V6Mo5Sb in Immm / r²SCAN / permittivity at 633 nm (ε1): 1.4 / permittivity at 633 nm (ε2): 31
hexagonal CaRh3GaGe in P-6m2, #187 / r²SCAN / permittivity at 633 nm (ε1): -5.3 / permittivity at 633 nm (ε2): 16
tetragonal UTcNi2 in P4/mmm, #123 / r²SCAN / permittivity at 633 nm (ε1): 12 / permittivity at 633 nm (ε2): 31
tetragonal FePd2Pt in P4/mmm, #123 / r²SCAN / permittivity at 633 nm (ε1): -15 / permittivity at 633 nm (ε2): 25
orthorhombic Ni3Bi2 in Ibam, #72 / r²SCAN / permittivity at 633 nm (ε1): -1.4 / permittivity at 633 nm (ε2): 16
orthorhombic V5Ir in Cmmm, #65 / r²SCAN / permittivity at 633 nm (ε1): -5.3 / permittivity at 633 nm (ε2): 32
cubic Li2CdPb in Fm-3m, #225 / r²SCAN / permittivity at 633 nm (ε1): -30 / permittivity at 633 nm (ε2): 29
rhombohedral La2Pd6SnB in R-3m, #166 / r²SCAN / permittivity at 633 nm (ε1): 1.4 / permittivity at 633 nm (ε2): 15
tetragonal Sr2AgGa7 in P-4m2, #115 / r²SCAN / permittivity at 633 nm (ε1): 1.1 / permittivity at 633 nm (ε2): 25
hexagonal Ca2MgIr3 in P63/mmc, #194 / r²SCAN / permittivity at 633 nm (ε1): -4.6 / permittivity at 633 nm (ε2): 14
cubic Ti3SnB in Pm-3m, #221 / r²SCAN / permittivity at 633 nm (ε1): 9.6 / permittivity at 633 nm (ε2): 19
rhombohedral BaYTe2 in R3m, #160 / r2SCAN+rVV10 / permittivity at 633 nm (ε1): 3.2 / permittivity at 633 nm (ε2): 1.4
CaAu2BiSb in P21/m / r2SCAN+rVV10 / permittivity at 633 nm (ε1): 3.5 / permittivity at 633 nm (ε2): 22
MgCo3Ga2 in P4/mmm / r²SCAN / permittivity at 633 nm (ε1): 0.07 / permittivity at 633 nm (ε2): 19
orthorhombic HfZr2Ni in Cmcm, #63 / r²SCAN / permittivity at 633 nm (ε1): -4.5 / permittivity at 633 nm (ε2): 24
monoclinic HfTaNb2C4 in P2/m, #10 / r²SCAN / permittivity at 633 nm (ε1): -2.6 / permittivity at 633 nm (ε2): 8.7